r2SCAN predicts that hexagonal Hf2Fe3Si [P6_3/mmc, No. 194] has an E_hull of 0.0 meV atom⁻¹, an atomisation energy per atom of 5.71 eV atom⁻¹, a DOS(EF) of 0.35 per eV per atom, an unenhanced Sommerfeld coefficient γ of 4.92 mJ/(mol K²), a density ρ of 10.8 g/cm3 and an E_form (SOC) of -0.487 eV atom⁻¹.

r2SCAN+rVV10 predicts that monoclinic Tl2AgSnTe4 [C2, No. 5] has an E_hull of 57 meV atom⁻¹, an atomisation energy per atom of 2.87 eV atom⁻¹, a DOS(EF) of 0.34 per eV per atom, an unenhanced Sommerfeld coefficient γ of 6.40 mJ/(mol K²), a density ρ of 7.15 g/cm3 and an E_form (SOC) of -0.169 eV atom⁻¹.

r2SCAN predicts that monoclinic La5Pd5Pt2 [C2/m, No. 12] has an E_hull of 78 meV atom⁻¹, an atomisation energy per atom of 5.23 eV atom⁻¹, a DOS(EF) of 0.63 per eV per atom, an unenhanced Sommerfeld coefficient γ of 17.9 mJ/(mol K²), a density ρ of 9.31 g/cm3 and an E_form (SOC) of -0.917 eV atom⁻¹.

r2SCAN predicts that monoclinic Hf4ON [P2_1/c, No. 14] has an E_hull of 41 meV atom⁻¹, an atomisation energy per atom of 7.13 eV atom⁻¹, a DOS(EF) of 0.43 per eV per atom, an unenhanced Sommerfeld coefficient γ of 6.12 mJ/(mol K²), a density ρ of 13.49 g/cm3 and an E_form (SOC) of -1.615 eV atom⁻¹.

r2SCAN+rVV10 gives orthorhombic SnTe2Se [Cmcm, No. 63] an E_hull of 69 meV atom⁻¹, an atomisation energy per atom of 2.96 eV atom⁻¹, a DOS(EF) of 0.36 per eV per atom, an unenhanced Sommerfeld coefficient γ of 3.44 mJ/(mol K²), a density ρ of 6.16 g/cm3 and an E_form (SOC) of -0.168 eV atom⁻¹.

r2SCAN predicts that monoclinic CaPd2Sn3 [C2/m, No. 12] has an E_hull of 81 meV atom⁻¹, an atomisation energy per atom of 3.90 eV atom⁻¹, a DOS(EF) of 0.32 per eV per atom, an unenhanced Sommerfeld coefficient γ of 4.50 mJ/(mol K²), a density ρ of 7.42 g/cm3 and an E_form (SOC) of -0.548 eV atom⁻¹.

r2SCAN gives tetragonal Mg2Pd9Au [P4/mmm, No. 123] an E_hull of 17 meV atom⁻¹, an atomisation energy per atom of 3.98 eV atom⁻¹, a DOS(EF) of 0.89 per eV per atom, an unenhanced Sommerfeld coefficient γ of 25.1 mJ/(mol K²), a density ρ of 10.9 g/cm3 and an E_form (SOC) of -0.339 eV atom⁻¹.

r2SCAN predicts that CaY4S4 [C2/m] has an E_hull of 38 meV atom⁻¹, an atomisation energy per atom of 5.40 eV atom⁻¹, a DOS(EF) of 0.53 per eV per atom, an unenhanced Sommerfeld coefficient γ of 11.16 mJ/(mol K²) and a density ρ of 4.17 g/cm3.

r2SCAN gives monoclinic YPd3Si2 [C2/m, No. 12] an E_hull of 10 meV atom⁻¹, an atomisation energy per atom of 5.21 eV atom⁻¹, a DOS(EF) of 0.43 per eV per atom, an unenhanced Sommerfeld coefficient γ of 6.12 mJ/(mol K²) and a density ρ of 7.73 g/cm3.

r2SCAN predicts that monoclinic Ba2Pd6AuSb [C2/m, No. 12] has an E_hull of 42 meV atom⁻¹, an atomisation energy per atom of 4.05 eV atom⁻¹, a DOS(EF) of 0.33 per eV per atom, an unenhanced Sommerfeld coefficient γ of 7.8 mJ/(mol K²), a density ρ of 8.81 g/cm3 and an E_form (SOC) of -0.586 eV atom⁻¹.

r2SCAN gives trigonal BiPtAlO6 [P-31c, No. 163] an E_hull of 75 meV atom⁻¹, an atomisation energy per atom of 4.65 eV atom⁻¹, a DOS(EF) of 0.06 per eV per atom, an unenhanced Sommerfeld coefficient γ of 1.35 mJ/(mol K²), a density ρ of 8.77 g/cm3 and an E_form (SOC) of -1.429 eV atom⁻¹.

r2SCAN gives orthorhombic NiRh2Ir2 [Immm, No. 71] an E_hull of 32 meV atom⁻¹, an atomisation energy per atom of 5.95 eV atom⁻¹, a DOS(EF) of 1.16 per eV per atom, an unenhanced Sommerfeld coefficient γ of 13.65 mJ/(mol K²), a density ρ of 16.17 g/cm3 and an E_form (SOC) of -0.007 eV atom⁻¹.